HSE06 predicts that N1 S3 Sc4 (Cmmm) has a density of states within about 0.2 eV of the Fermi energy of 0.297 states/eV per atom, a Voigt–Reuss–Hill shear modulus of 83.62 GPa, a Young's modulus (Voigt–Reuss–Hill average) of 204.0 GPa, a ν_VRH of 0.220, a polycrystalline longitudinal elastic wave velocity v_l of 7.856 km/s and an aggregate shear-wave velocity V_S of 4.708 km/s. r2SCAN predicts that the (110) surface of In3 Ir1 (Pnma) (11.1 Å thick) has a surface energy per unit area of 0.89 J/m2.